| Crystal | Symmetry | Functional | Density of electronic states at ε<sub>F</sub> [per eV per atom] |
|---|---|---|---|
| L12-ordered Fe<sub>3</sub>Pt | - | r2SCAN | 0.93 |
| Fe1 Ni1 Y1 | Imma | r2SCAN | 0.73 |
| Ac1 Eu1 Pd4 | F-43m | r2SCAN | 0.65 |
| Ni1 Pd3 Ti1 | C2/m | r2SCAN | 0.54 |
| As1 Au6 Si1 Sr2 | Pmmn | r2SCAN | 0.38 |
| N1 Ti1 Zr1 | Pmmn | r2SCAN | 0.61 |
| AlB2-type CrB<sub>2</sub> | - | r2SCAN | 0.37 |
| Ca2NiRhSn2 | Pmc21 | r2SCAN | 0.49 |
| Cu1 Ga4 Y5 | P4/mmm | r2SCAN | 0.59 |
| ordered Ba<sub>2.5</sub>Sr<sub>0.5</sub>Zn<sub>2</sub> | P4/mmm | r2SCAN | 0.79 |
| CsCl-type NpAs | - | r2SCAN | 0.89 |
| TaNb2As | I-4 | r2SCAN | 0.54 |
| Cl6 Cu1 K1 Pu1 | P-1 | r2SCAN+U+rVV10 | 0.55 |
| Ir1 Mo1 Ni2 | I-4m2 | r2SCAN | 0.78 |
| YZn11Ge | C2/m | r2SCAN | 0.24 |
| Ca2 N2 Ni1 | C2/m | r2SCAN | 0.070 |